{"compound": "B3GaN4", "space_group": "P-43m, No. 215", "method": "BEEF-vdW", "volume of the unit cell (8 atoms) [Å³]": 58.41}
{"compound": "BiSe2Tl", "space_group": "R-3m, No. 166", "method": "r²SCAN+rVV10", "unit cell volume (hexagonal axes, Z = 3) [Å³]": 353.8, "volume per atom [Å³]": 29.48}
{"compound": "IrMo3Nb3Ru", "space_group": "Pmm2, No. 25", "method": "PBEsol", "volume of the conventional unit cell [Å³]": 126.4, "number of atoms in the cell": 8, "volume per atom [Å³]": 15.80}
{"compound": "IrPt3", "space_group": "P4/mmm", "method": "HSE06", "unit cell volume (4 atoms) [Å³]": 59.46}
{"compound": "Mn3PtB", "space_group": "Pm-3m", "method": "r²SCAN", "unit cell volume [Å³]": 66.00, "number of formula units Z": 1, "volume per atom [Å³]": 13.20}
{"compound": "PTiV", "space_group": "Pnma, No. 62", "method": "r²SCAN", "unit cell volume (Z = 4) [Å³]": 161.4}
{"compound": "Mg3Se2Te", "space_group": "Cc, No. 9", "method": "r²SCAN+rVV10", "volume of the unit cell (Z = 4) [Å³]": 679.0, "volume per atom [Å³]": 28.29}
{"compound": "CuInSTe", "space_group": "Cc, No. 9", "method": "PET-MAD-S 1.6 (machine-learned potential)", "cell volume V [Å³]": 405.4, "number of atoms in the cell": 16}
{"compound": "Br6In2Se", "space_group": "I4/m, No. 87", "method": "r²SCAN", "unit-cell volume [Å³]": 566.5, "number of atoms in the cell": 18}
{"compound": "Br2IRb", "space_group": "P21/m, No. 11", "method": "r²SCAN+rVV10", "cell volume V (64 atoms) [Å³]": 2425}
{"compound": "24R-SiC", "space_group": "R3m", "method": "MACE-MPA-0 (machine-learned potential)", "unit-cell volume (hexagonal axes) [Å³]": 506.9, "number of atoms in the cell": 48, "volume per atom [Å³]": 10.56}
{"compound": "Ca2Pt2Pb", "space_group": "C2/c", "method": "r²SCAN", "cell volume [Å³]": 463.0, "number of atoms in the cell": 20, "volume per atom [Å³]": 23.15}
{"compound": "As2La", "space_group": "Cmce, No. 64", "method": "PBE+D3(BJ)", "cell volume V (24 atoms) [Å³]": 587.9, "volume per atom [Å³]": 24.49}
{"compound": "LiNbO3-type ZnGeO3", "space_group": "R3c", "method": "PET-OMAD-S (machine-learned potential)", "unit cell volume (hexagonal axes, 30 atoms) [Å³]": 286.4}
{"compound": "Ti4PtAg", "space_group": "P4/mmm", "method": "HSE06", "unit cell volume (Z = 1) [Å³]": 99.31, "volume per atom [Å³]": 16.55}
{"compound": "SrCdS2O8", "space_group": "P-3m1", "method": "r²SCAN+rVV10", "unit-cell volume [Å³]": 171.2, "number of formula units Z": 1}
{"compound": "BeGeLa2O6", "space_group": "C2, No. 5", "method": "r²SCAN", "unit-cell volume (20 atoms) [Å³]": 267.0, "volume per atom [Å³]": 13.35}
{"compound": "Ag2MnO10V3", "space_group": "Pm, No. 6", "method": "PBE+U", "unit cell volume (16 atoms) [Å³]": 219.7}
{"compound": "P2Ru2Y", "space_group": "I4/mmm, No. 139", "method": "MS-PBEl", "conventional cell volume (10 atoms) [Å³]": 155.0, "volume per atom [Å³]": 15.50}
{"compound": "Cd4GdLa3Pd8", "space_group": "R-3m, No. 166", "method": "PBEsol", "unit cell volume (hexagonal axes) [Å³]": 1003, "number of formula units Z": 3}
{"compound": "BaGa2Se6Si", "space_group": "P1, No. 1", "method": "r²SCANh", "volume of the conventional unit cell (10 atoms) [Å³]": 268.5}
{"compound": "GaIn3P2Sb2", "space_group": "Amm2, No. 38", "method": "GAM", "unit cell volume (16 atoms) [Å³]": 487.2}
{"compound": "NSr2", "space_group": "R-3m, No. 166", "method": "PBE", "volume of the unit cell (hexagonal axes) [Å³]": 269.9, "number of atoms in the cell": 9, "volume per atom [Å³]": 29.99}
{"compound": "As4Ca3Cd2", "space_group": "C2/m, No. 12", "method": "PET-OMat-S (machine-learned potential)", "volume of the conventional unit cell (18 atoms) [Å³]": 444.3}
{"compound": "KP2", "space_group": "Fd-3m, No. 227", "method": "PBE", "conventional cell volume [Å³]": 490.8, "number of atoms in the cell": 24}
{"compound": "fcc H2Sc", "method": "r²SCAN", "unit cell volume (Z = 4) [Å³]": 108.1}
{"compound": "AgCs", "space_group": "I41md, No. 109", "method": "r²SCAN", "conventional cell volume [Å³]": 420.8, "number of atoms in the cell": 8}
{"compound": "CdPbSe2", "space_group": "Pmc21, No. 26", "method": "r²SCAN", "unit cell volume [Å³]": 264.6, "number of formula units Z": 2}
{"compound": "Ca3S4Th", "space_group": "P63/mmc, No. 194", "method": "r²SCAN+rVV10", "cell volume [Å³]": 367.0, "number of formula units Z": 2, "volume per atom [Å³]": 22.94}
{"compound": "CuLiMgS4Si", "space_group": "I-4, No. 82", "method": "r²SCAN", "unit cell volume (Z = 2) [Å³]": 310.9, "volume per atom [Å³]": 19.43}
{"compound": "Cu3Hf4O12Sn", "space_group": "Im-3, No. 204", "method": "PBEsol", "volume of the conventional unit cell (Z = 2) [Å³]": 460.5}
{"compound": "ZrCo2Sb2", "space_group": "I4/mmm", "method": "MACE-MPA-0 (machine-learned potential)", "remark": "doubtful: it relaxed to a cell whose proportions differ from the given one's by over 8%", "volume of the conventional unit cell [Å³]": 176.9, "number of atoms in the cell": 10}